First-principles data

| formula | space group | case | functional | remark | result |
|---|---|---|---|---|---|
| V2Ni2O7 | #12 | sulfur-for-oxygen substitution (2-fold site), 1 of 21 replaced | B3LYP | - | theoretical maximum bandgap in the neighbourhood of the Fermi energy 2.642 eV; theoretical energy gap between occupied and unoccupied states 2.642 eV; total spin magnetic moment of the cell 12 Bohr magnetons; maximum spin magnetic moment on a single atom 1.736 Bohr magnetons |
| KNaMnCl6 | C2 | spins 120° spiral | GGA-PBEsol | - | average nearest-neighbor distance 2.412 Å |
| Ti2CuB2 | Cmmm | - | PET-OMAD-S (machine-learned potential) | - | lowest zone-center optical phonon frequency (negative if imaginary) 187.2 cm-1 |
| Rb2TbScTe4 | P2/m | Tb vacancy, in the growth that favours it most | r2SCAN+rVV10 with HSE06 band edges | further charges may be stable | defect formation energy at the valence band maximum (q = +1) 1.62 eV; defect formation energy at the valence band maximum (q = -1) 3.04 eV; defect formation energy at the valence band maximum (q = -2) 3.53 eV; defect formation energy at the valence band maximum (q = -3) 4.53 eV |
| K2Ge3Te5 | C2/m | - | r2SCAN+rVV10 | - | average volume per atom 33.2 Å^3/atom |
| K2CdSe2O6 | #166 | vacant oxygen site | r2SCAN with HSE06 band edges | - | zero-phonon line for electron capture in charge state +1 3.23 eV; structural relaxation energy after a defect of charge +1 captures an electron 1.04 eV; mean phonon energy ħω for electron capture at q = +1 70 meV; vertical emission energy for radiative electron capture by the +1 state 2.18 eV; full width at half maximum of the emission band at 300 K for electron capture at charge +1 0.68 eV |
| Mg(CH2N5)2·4H2O | #2 | - | r2SCAN+rVV10 shifted to the HSE06 gap | - | long-wavelength index of refraction 1.65; high-frequency dielectric constant 2.71; n at 589 nm 1.67; long-wavelength birefringence 0.250; optical anisotropy Δn (589 nm) 0.267; V-number 45 |
| ZnCs3H5 | #140 | - | HSE | - | theoretical VBM–CBM gap 3.70 eV |